| compound | symmetry | system | theory | remark | result | lab value |
|---|---|---|---|---|---|---|
| tetragonal CeC2(110) slab | - | thickness t = 15.7 Å | LDA | doubtful: the average over energy may be far from the value at the Fermi level itself, and can even change the other way | density of states within about 0.2 eV of the Fermi energy 2.289 states/eV per atom | - |
| ZrMn2Zn3 | P4/mmm | - | PBEsol | not the ground state | density of states within about 0.2 eV of the Fermi energy 0.571 states/eV per atom; spin polarisation of the electronic states near the Fermi level 10.55 %; largest local spin magnetic moment μ_spin 2.933 μ_B | - |
| ordered MgLaCuSi1.5Ge0.5 | C2, no. 5 | keeping the Mg2La2Ag2Si3Ge lattice | HISS | - | density of states within about 0.2 eV of the Fermi energy 0.320 states/eV per atom | - |
| Ta3W2Mo | - | slab cut parallel to the (100) plane, approximately 8 Å thick, indexed in the unit cell of the ordered structure | PBEsol | - | density of states within about 0.2 eV of the Fermi energy 0.924 states/eV per atom | - |
| ZrCu2Cd | Fm-3m, no. 225 | - | PBEsol | - | density of states within about 0.2 eV of the Fermi energy 0.356 states/eV per atom; average Fermi velocity 5.503 10⁵ m/s | - |
| ordered Ta0.5Nb0.5Co2Mo | P-4m2, no. 115 | - | OFR2 | - | density of states within about 0.2 eV of the Fermi energy 1.324 states/eV per atom | - |
| Rh2In2Sn | P-3m1 | +3% biaxial strain in the (0001) plane | mBEEF | - | density of states within about 0.2 eV of the Fermi energy 0.461 states/eV per atom; strain energy per atom 28.05 meV atom⁻¹; mean in-plane stress σ∥ (positive = tensile) 7.572 GPa | - |
| Ta2Mo5(10-11) slab | R-3m, no. 166 | thickness t = 11.4 Å | r2SCAN+SOC | - | density of states within about 0.2 eV of the Fermi energy 0.723 states/eV per atom | - |
| RuWO5 | Amm2 | +1.5% biaxial strain in the (100) plane | rMGGAC | - | density of states within about 0.2 eV of the Fermi energy 0.224 states/eV per atom | - |
| Mg2CoSn | P63/mmc, no. 194 | biaxial ε∥ = +0.5%, (0001) plane | LDA | - | density of states within about 0.2 eV of the Fermi energy 0.586 states/eV per atom | - |
| Pt5PdCu6(001) slab | P2/m, no. 10 | thickness t = 6.5 Å | r²SCAN | - | density of states within about 0.2 eV of the Fermi energy 0.845 states/eV per atom | - |
| FeCo3Ni4 | Immm, no. 71 | (100) in-plane biaxial strain of +1.6%, no out-of-plane cell relaxation | PBEsol | - | density of states within about 0.2 eV of the Fermi energy 1.123 states/eV per atom; spin polarisation of the electronic states near the Fermi level -70.40 %; largest local spin magnetic moment μ_spin 2.605 μ_B; strain energy per atom 7.570 meV atom⁻¹; mean in-plane stress σ∥ (positive = tensile) 7.223 GPa | - |
| YSc2Ir3 | P4/mmm | (110) surface, 6.8 Å film | r²SCAN | doubtful | density of states within about 0.2 eV of the Fermi energy 0.557 states/eV per atom | - |
| FeB-type TiSi | Pnma | +1% biaxial strain in the (001) plane, other dimensions held | r²SCAN | - | density of states within about 0.2 eV of the Fermi energy 0.281 states/eV per atom; strain energy per atom 3.345 meV atom⁻¹; mean in-plane stress σ∥ (positive = tensile) 3.559 GPa | - |
| BaSbAs | Cmmm, no. 65 | under 4.5 GPa | WC | doubtful | density of states within about 0.2 eV of the Fermi energy 0.306 states/eV per atom | - |
| cubic TiF3 | - | - | r²SCAN | - | density of states within about 0.2 eV of the Fermi energy 0.573 states/eV per atom; average Fermi velocity 2.501 10⁵ m/s; spin polarisation of the electronic states near the Fermi level 100 %; isotropic shear modulus μ (Hill approximation) 39.19 GPa; E_VRH 105.4 GPa; C11 279.1 GPa | - |
| VW | Fd-3m, no. 227 | biaxial ε∥ = +1.5%, (111) plane | r2SCAN+SOC | - | density of states within about 0.2 eV of the Fermi energy 0.907 states/eV per atom; average Fermi velocity 4.954 10⁵ m/s; strain energy per atom 6.004 meV atom⁻¹; mean in-plane stress σ∥ (positive = tensile) 4.500 GPa | - |
| CaYAu2Ga4 | Amm2, no. 38 | - | MS0 | - | density of states within about 0.2 eV of the Fermi energy 0.226 states/eV per atom | - |
| VRuCoNi | Pmmm, no. 47 | - | r²SCAN | doubtful | density of states within about 0.2 eV of the Fermi energy 0.586 states/eV per atom; average Fermi velocity 3.835 10⁵ m/s; spin polarisation of the electronic states near the Fermi level -41.51 %; isotropic shear modulus μ (Hill approximation) 120.5 GPa; E_VRH 306.2 GPa; largest local spin magnetic moment μ_spin 1.627 μ_B | - |
| CrB-type ScSi | - | - | LDA | - | density of states within about 0.2 eV of the Fermi energy 0.522 states/eV per atom; average Fermi velocity 4.247 10⁵ m/s | - |
| MoVSi2 | P2/m | - | LDA | - | density of states within about 0.2 eV of the Fermi energy 0.714 states/eV per atom; average Fermi velocity 5.077 10⁵ m/s | - |
| Fe | Fm-3m | +2.4% shear strain between [001] and [110] | rVV10 | - | density of states within about 0.2 eV of the Fermi energy 1.486 states/eV per atom; average Fermi velocity 3.784 10⁵ m/s; spin polarisation of the electronic states near the Fermi level 3.50 %; largest local spin magnetic moment μ_spin 0.888 μ_B; strain energy per atom 10.27 meV atom⁻¹; stress in shear 4.839 GPa | unstrained Fe (γ (fcc), Fm-3m): ordered moment = 0.7 μB (for Fe, approximate, metastable γ-Fe at low temperature) |
| TiMo3 | Fm-3m, no. 225 | - | HSE06 | - | density of states within about 0.2 eV of the Fermi energy 0.668 states/eV per atom; average Fermi velocity 6.667 10⁵ m/s | - |
| CrRh | Pmma, no. 51 | - | r2SCAN+SOC | - | density of states within about 0.2 eV of the Fermi energy 1.018 states/eV per atom | - |
| Cu2Ni | Cmcm, no. 63 | - | AM05 | - | density of states within about 0.2 eV of the Fermi energy 0.516 states/eV per atom | - |
| SrLaZn2Si2(11-20) slab | P-3m1, no. 164 | thickness t = 6.3 Å | TASK | - | density of states within about 0.2 eV of the Fermi energy 0.293 states/eV per atom | - |
| ordered Ba0.5Sr0.5MgZnN2 | Amm2, no. 38 | - | r²SCAN | - | density of states within about 0.2 eV of the Fermi energy 0.091 states/eV per atom | - |
| Sr2Zn2In2GaPb3 | C2, no. 5 | - | N12 | doubtful: this method may have relaxed the cell to another structure than the given one | density of states within about 0.2 eV of the Fermi energy 0.456 states/eV per atom | - |
| Ca2Ir2Al | Immm, no. 71 | - | r2SCAN+rVV10 | - | density of states within about 0.2 eV of the Fermi energy 0.399 states/eV per atom | - |
| LaYAg3Zn | Cm, no. 8 | - | MGGAC | - | density of states within about 0.2 eV of the Fermi energy 0.699 states/eV per atom | - |
| WPd3Cu2 | P4/mmm, no. 123 | (001) in-plane biaxial strain of +2%, no out-of-plane cell relaxation | HSE03 | - | density of states within about 0.2 eV of the Fermi energy 0.442 states/eV per atom | - |
| PtAu5 | C2/m, no. 12 | under 4 GPa | HSE06 | - | density of states within about 0.2 eV of the Fermi energy 0.253 states/eV per atom | - |